beta-HfNCl, temperature: 600 K by r2SCAN+rVV10 => median free path (heat carriers) 15 nm, median speed (heat carriers) 2.6 km/s, median lifetime (heat carriers) 5.6 ps
monoclinic Co<sub>3</sub>(C<sub>2</sub>O<sub>4</sub>)(SeO<sub>3</sub>)<sub>2</sub> (C2/m, no. 12), temperature: 600 K by r2SCAN+U => median free path (heat carriers) 10 nm, median speed (heat carriers) 2.8 km/s, median lifetime (heat carriers) 3.2 ps
monoclinic Rb<sub>3</sub>CuO<sub>2</sub> (P2<sub>1</sub>/c, no. 14), temperature: 300 K by r2SCAN => median free path (heat carriers) 12 nm, median speed (heat carriers) 1.6 km/s, median lifetime (heat carriers) 6.1 ps
tetragonal Mn<sub>3</sub>O<sub>4</sub> (I4<sub>1</sub>/amd, no. 141), temperature: 300 K by r2SCAN+U => median free path (heat carriers) 59 nm, median speed (heat carriers) 3.3 km/s, median lifetime (heat carriers) 14 ps